Simulation summary

BAl6P2As5 (#44), biaxially strained by +1% in the (001) plane
functional: r2SCAN
hole effective mass (harmonic mean over directions): 0.321 m₀
elastic strain energy: 1.768 meV/atom
mean in-plane stress σ_∥ (positive = tensile): 1.339 GPa

RbB3S5 (#1)
functional: PBEsol
remark: doubtful
hole effective mass (harmonic mean over directions): 2.424 m₀

Li8ZrSnO8 (#38)
functional: r2SCAN
remark: doubtful
hole effective mass (harmonic mean over directions): 5.561 m₀

Al2S3 (#109), cell parameters taken from Al2Se3
functional: r2SCAN
remark: doubtful
hole effective mass (harmonic mean over directions): 1.298 m₀

RbPaF6 (Cmme), at 7.5 GPa
functional: r2SCAN+D3(BJ)
remark: doubtful
hole effective mass (harmonic mean over directions): 5.696 m₀

Li8WSe3O16 (#3)
functional: LDA
remark: doubtful
hole effective mass (harmonic mean over directions): 3.558 m₀

Ba2PbTiO6 (#225), (001) biaxial strain, ε_∥ = +3%, ε_⊥ = 0
functional: PBEsol
remark: doubtful
hole effective mass (harmonic mean over directions): 1.239 m₀

CaMgSe2 (#63)
functional: TM
remark: doubtful
hole effective mass (harmonic mean over directions): 0.422 m₀

ScPS4 (#2)
functional: r2SCAN+D3(BJ)
hole effective mass (harmonic mean over directions): 1.223 m₀

wolframite-type GaTaO4
functional: r2SCAN
remark: doubtful
hole effective mass (harmonic mean over directions): 2.117 m₀

K5HF4 (R-3m)
functional: r2SCAN
hole effective mass (harmonic mean over directions): 4.247 m₀

SbGaS3 (R3c)
functional: PBEsol
hole effective mass (harmonic mean over directions): 0.466 m₀
max. Γ phonon freq. (computed cell): 317.3 cm^-1